Simulation summary

LiCuFeO4 (Imma)
functional: r²SCAN+U
number of electrons in occupied 3d states per Cu atom: 9.0
centre of gravity of the occupied Cu 3d states with respect to the top of the valence band: -3.96 eV
number of electrons in occupied 3d states per Fe atom: 5.6
centre of gravity of the occupied Fe 3d states with respect to the top of the valence band: -5.51 eV
number of electrons in occupied 2p states per O atom: 5.0
centre of gravity of the occupied O 2p states with respect to the top of the valence band: -2.83 eV

Pd2In3 (P-3m1)
functional: DFT (r2SCAN)
CIELAB lightness L*: 81
CIE 1976 a* coordinate: 0.00
CIELAB b*: 4
CIELAB chroma: 4

LaNiF5 (C2/c)
functional: r²SCAN+U
lanthanum electric field gradient (Vzz): -7.28 ×10²¹ V/m²
La-site field-gradient asymmetry parameter: 0.30
abs(CQ) for La: 36.3 MHz
highest zero-field quadrupole resonance frequency of the La nuclei: 7.70 MHz
nickel electric field gradient (Vzz): -4.63 ×10²¹ V/m²
Ni-site field-gradient asymmetry parameter: 0.19

Zr5TiN6 (C2/m), (10-1) surface
functional: DFT (r2SCAN)
surface energy γ: 1.54 J m-2

SrCaCu2Si2 (P-3m1)
functional: DFT (r2SCAN)
real permittivity ε′ at 633 nm: -7.4
imaginary part of the dielectric function at 633 nm: 9.6

RuSi (Cmcm)
functional: r²SCAN-L
enthalpy of formation: -0.03 eV per atom
experimental value: RuSi (phase not stated): formation enthalpy = -84.5 kJ/mol (298 K)

Zr3GaO (Cmcm)
functional: DFT (r2SCAN)
resistivity–mean free path product along the worst axis: 53.0 ×10⁻¹⁶ Ω m²

TiSn2Pt2Se10 (C2/m), sheet, 1 layer
functional: rev-vdW-DF2
surface electron affinity (EA): 5.40 eV

zinc-blende InAs (F-43m)
functional: r²SCAN+rVV10
lattice thermal conductivity κa at room temperature from r2SCAN BTE calculations: 26.96 W/(m K)
κ_lat,b (300 K, BTE, r2SCAN): 26.96 W/(m K)
phonon thermal conductivity along the c axis at room temperature from r2SCAN Boltzmann transport calculations: 26.96 W/(m K)
Λ50 at room temperature (phonon BTE, r2SCAN): 424.2 nm
mean κ_lat at room temperature with no phonon–isotope scattering (r2SCAN phonon BTE): 27.02 W/(m K)
relative weight of four-phonon processes in the scattering of heat-conducting phonons at room temperature (r2SCAN Boltzmann transport): 23.7 %
experimental value: thermal conductivity = 27 W/(m K) (zincblende, 298 K), thermal conductivity = 0.27 W/(cm K) (cubic, 300 K)

LuCuO3 (Cmc21), (100) surface
functional: r²SCAN+U
surface energy γ: 1.03 J m-2

CsK3H4 (I4/mmm), at 4.5 GPa
functional: hybrid DFT (HSE06)
computed bandgap energy: 3.21 eV

Pd2CuSn (Pmmn)
functional: DFT (r2SCAN)
width of the photon-energy range with hyperbolic dispersion: 0.00 eV
average interband ε₂ between 800 and 2500 nm: 13